* Ca4PdO6 in R-3c, at 300 K: DFT (r2SCAN) phonon frequency below which 50% of the heat is carried for a grain size of 100 nm 97 cm^-1, phonon frequency below which 90% of the heat is carried for a grain size of 100 nm 288 cm^-1
* Ge2 Pd6 S1 in P-62m: hybrid DFT (HSE06) DOS within ~0.4 eV of E_F 0.309 states/eV per atom
* Ir3 La4 in I-43d: DFT (r2SCAN) C11 114 GPa, C12 52.3 GPa, C44 14.2 GPa
* As2 S2 Se1 in P2_1/c: r2SCAN+rVV10 EFG tensor eigenvalue V_zz for Se -37.2 ×10²¹ V/m², Se-site field-gradient asymmetry parameter 0.42
* FePd3Cu in Cmcm: vdW-DF-C09 DOS within ~0.2 eV of E_F 0.548 states/eV per atom, degree of spin polarisation around E_F -48.94 %, largest atomic spin magnetic moment 3.280 μB
* Al1 Fe2 O4 in I-4m2: r2SCAN+U EFG tensor eigenvalue V_zz for Fe 7.73 ×10²¹ V/m², Fe-site field-gradient asymmetry parameter 0.17
* Au1 Ca2 Ge4 Ni3 in P-4m2: DFT (r2SCAN) NN Ni–Ge separation 2.33 Å, NN Au–Ge separation 2.52 Å, NN Ca–Ge separation 3.13 Å
* Al1 Bi1 Se1 in P2_1/m: DFT-LDA cell volume per atom 28 Å³ per atom
* Co4 Ni1 S8 V1 in R3m: DFT (r2SCAN) C11 223 GPa, C12 83.1 GPa, C13 76.8 GPa, C33 194 GPa, C44 61.3 GPa, C14 1.8 GPa
* Co1 Pd1 Pt1 V1 in I-4m2: DFT (r2SCAN) NN Co–Pd separation 2.69 Å, NN V–Co separation 2.69 Å, NN V–Pt separation 2.69 Å
* Al3 S1 Se2 in P3m1: r2SCAN+D3(BJ) cell volume per atom 24 Å³ per atom
* Al3 Cr4 Hf1 in P4/mmm: DFT (PBEsol) total magnetic moment per atom 1.2 μB per atom
* Cd1 Mo6 S8 in R-3: DFT (r2SCAN) (remark: metallic, and in good metals electrons carry most of the heat) K/μ 3.30, compressional wave velocity 4.17 km s⁻¹, transverse elastic wave velocity v_t 1.94 km s⁻¹, average acoustic velocity 2.18 km s⁻¹, θ_Debye 245 K, κ_L,min 0.64 W m-1 K-1
* Fe1 La1 P1 in P4/nmm: r2SCAN+rVV10 real part ε_1 of the complex permittivity for 633 nm light -0.11, ε_2 at 633 nm 16
* (010) As1 Li2 Na1 O4 surface in Pmn2_1: band alignment (HSE06, as a correction to r2SCAN+rVV10) minimum band offset relative to InP (HSE06) 2.04 eV, HSE06 hole injection barrier from InP at the lowest-energy surface 2.04 eV, ΔE_c relative to InP (HSE06, most stable surface) 2.73 eV
* Ge3 Pd1 Sr2 in Fmmm: DFT (r2SCAN) E_f -0.8 eV atom⁻¹
* amorphous Te48Se24Sb15Ge13: r2SCAN+rVV10 (remark: a learned potential made the glass; its conductivities tend to be high) Cahill–Pohl κ_min at 300 K 0.24 W m-1 K-1, high-temperature minimum thermal conductivity (Cahill model) 0.24 W m-1 K-1, longitudinal sound velocity 2.18 km s⁻¹, S-wave velocity 1.17 km s⁻¹
* Ca8 Ge2 Sn1 in C2/m: DFT (r2SCAN) EFG tensor eigenvalue V_zz for Sn -11.9 ×10²¹ V/m², Sn-site field-gradient asymmetry parameter 0.99, EFG tensor eigenvalue V_zz for Ge -1.05 ×10²¹ V/m², Ge-site field-gradient asymmetry parameter 0.77, size of the Ge NMR quadrupolar coupling C_Q 4.99 MHz, highest ν_NQR(Ge) 0.789 MHz
* Ir1 Mg1 Ni1 Zr1 in F-43m: DFT (r2SCAN) imaginary part of the interband dielectric function at 0.5 eV 68, imaginary part of the interband dielectric function at 0.75 eV 56, imaginary part of the interband dielectric function at 1 eV 36, imaginary part of the interband dielectric function at 1.25 eV 15, imaginary part of the interband dielectric function at 1.5 eV 11, imaginary part of the interband dielectric function at 2 eV 9.3
* schafarzikite-type MnSb2O4, for T = 600 K: r2SCAN+U lattice thermal conductivity 1.5 W m-1 K-1, lattice thermal conductivity κ_pure of isotopically pure material 1.5 W m-1 K-1, phonon thermal conductivity for a grain size of 100 nm 1.3 W m-1 K-1, thermal diffusivity of the lattice 0.62 mm²/s, isochoric volumetric heat capacity 2.37 MJ/(m³ K), mode-heat-capacity-weighted average anharmonic linewidth as a percentage of frequency 6.2
* S2 W1 in P-6m2, F(S), Wyckoff site 2h, x = 1/3, y = 2/3, z = 0.08: r2SCAN+rVV10 with HSE06 band edges 300 K emission peak width (FWHM) for capture of a CBM electron by the +1 charge state 0.34 eV
* Cu1 Mo1 Ti1 in P4/nmm: DFT (r2SCAN) lowest q = 0 optical phonon frequency ν_opt (minus sign if imaginary) 119.8 cm^-1
* W2 Zr3 in I4/mmm: PET-OMat-S (machine-learned potential) lowest q = 0 optical phonon frequency ν_opt (minus sign if imaginary) 61.27 cm^-1
* C5H2N4 in Pca2_1: r2SCAN+rVV10 shear modulus of elasticity 7.7 GPa, elastic modulus (E) 20.4 GPa, Poisson's coefficient ν 0.32, theoretical density 1.52 g cm⁻³, bulk modulus 17.5 GPa, universal anisotropy index A^U 1.4